Formula, Space group, Method, Remark, Energy of formation [eV per atom]
orthorhombic WCoGe, Pnma, SevenNet-l3i5 (machine-learned potential), doubtful: it relaxed to a cell whose proportions differ from the given one's by over 8%, -0.11
orthorhombic YbFeIn2, Cmcm, MACE-MPA-0 (machine-learned potential), -, -0.12
BaPdSnSi2, I4mm, r2SCAN, -, -0.50
monoclinic SrMgB2O5, P21/c, r2SCAN, -, -2.95